Formula	Space group	Functional	Result
ThRhH6	P-6, No. 174	r²SCAN	net moment per formula unit 0.00 μB
V5Sn2Sb	I4/mcm, No. 140	r²SCAN	net moment 0.00 μB/formula unit
MoO2Te	P-1, No. 2	r2SCAN+U	total spin moment 0.00 μB/formula unit
Cu2InAlSeS3	P1, No. 1	r²SCAN	net moment 0.00 μB per formula unit